DFT results

DFT (r2SCAN) predicts that tetragonal CaPd4In3 (space group P4/mmm) has an interband ε_2 at 3 eV of 8.3 and an interband ε_2 at 5 eV of 6.0.